Simulation summary

## Ta3VB8 (P6/mmm, no. 191)
r2SCAN meta-GGA results
real part of the dielectric constant at a wavelength of 633 nm: -16
Im(ε) at 633 nm: 18

## MoN16S15F48 (Cm, no. 8)
HSE06+D3 results
volume per atom: 15.8 Å^3/atom

## monoclinic ZrO2 (P21/c), Si on Zr's site next to Y on Zr's site
HSE06 hybrid DFT results
defect magnetic moment μ in the q = 0 state: 1 μ_B
defect magnetic moment μ in the q = -1 state: 0 μ_B

## rocksalt CaPo
HSE06 hybrid DFT results
volume per atom: 35.0 Å^3/atom

## a-ZTO (Zn:Sn = 61:39)
r2SCAN+rVV10 results
remark: a learned potential made the glass
constant-volume specific heat (harmonic approximation, 100 K): 0.195 kJ/(kg K)
constant-volume specific heat (harmonic approximation, 150 K): 0.281 kJ/(kg K)
constant-volume specific heat (harmonic approximation, 200 K): 0.347 kJ/(kg K)
constant-volume specific heat (harmonic approximation, 250 K): 0.395 kJ/(kg K)
constant-volume specific heat (harmonic approximation, 300 K): 0.430 kJ/(kg K)
constant-volume specific heat (harmonic approximation, 400 K): 0.474 kJ/(kg K)

## Na2Y2O(BO3)2 (P2_1/c, no. 14)
r2SCAN meta-GGA results
specific isochoric heat capacity c_v at T = 298 K: 0.638 kJ/(kg K)

## Gd5Ru2O12 (C2/m, no. 12)
r2SCAN meta-GGA results
percentage lattice strain Δa/a at 1% volume dilatation: 0.29
percent change in lattice parameter b per 1% change in volume: 0.35
percentage change in lattice constant c for a volume change of 1%: 0.36

## VIrCoGa (F-43m, no. 216)
PBEsol+DMFT results
largest lasting magnetic moment of any d shell in the paramagnetic regime: 1.298 μ_B
max. d-shell μ_inst: 1.836 μ_B